DFT results

crystal, symmetry, functional, result
Ga2CO, R-3m, r²SCAN50, "cell volume (hexagonal axes, 24 atoms) 253.2 Å³"
Ni5InAs, P4/mmm, rMS-RPBEl, cell volume V 90.03 Å³; number of atoms in the cell 7
α-PbO2-type tin dioxide, Pbcn, r²SCAN+rVV10, volume of the unit cell 141.4 Å³; number of atoms in the cell 12
Ti2V3C4, C2/m, PET-OMAD-S (machine-learned potential), cell volume (18 atoms) 181.1 Å³; volume per atom 10.06 Å³